Computed values

| formula | space group | method | remark | total magnetic moment [μB per formula unit] |
|---|---|---|---|---|
| Al(OH)3 | Cc | r²SCAN+D4 | - | 0.00 |
| Na4PdSe3 | Immm | optB86b-vdW | - | 0.00 |
| LiGeTaO5 | C2/c | GGA-PBE | - | 0.00 |
| RbCuAl(PO4)2 | P21/c | r²SCAN | - | 0.00 |
| Cu8NiTa10F60 | I4/m | r²SCAN+U | the magnetic order is undecided | 2.00 |
| Li3Mn2Cr3S8 | P-3m1 | r²SCAN+rVV10 | - | 9.00 |
| KCaP | P63/mmc | r²SCAN | - | 0.00 |
| Ta2O5 | Immm | HSE | - | 0.00 |
| Co7Ge8NbTe8 | P1 | r²SCAN | - | 0.00 |
| IrSbSe | Pmn21 | r²SCAN | - | 0.00 |
| Ni3In | P63/mmc | WC | - | 0.46 |
| TaAl2 | P63/mmc | r²SCAN | - | 0.00 |